DFT results

* Sr8Mg2Zn in C2/m: r2SCAN meta-GGA cohesive energy 1.76 eV/atom, density 2.80 g/cm³
* Ba₂Sr₃Ca in C2/c: r2SCAN meta-GGA cohesive energy 1.90 eV/atom, density 2.74 g/cm³
* cubic Laves phase PuCo₂: r2SCAN meta-GGA cohesive energy 4.27 eV/atom, density 13.2 g/cm³, formation energy with spin-orbit coupling -0.078 eV/atom; vs measured: density = 13.35 g/cm³ (Cu2Mg type, X-ray)
* AlTe in C2/m: AFQMC cohesive energy 3.477 eV/atom